First-principles data

| Compound | Space group | Case | Functional | Result |
|---|---|---|---|---|
| α-PbBiVO5 | - | under 2.5 GPa pressure | HSE | calculated band gap 3.8 eV |
| Ba3Cr2O8 (barium chromate(V)) | R-3m, #166 | - | GGA-PBEsol | energy of formation -2.6 eV per atom |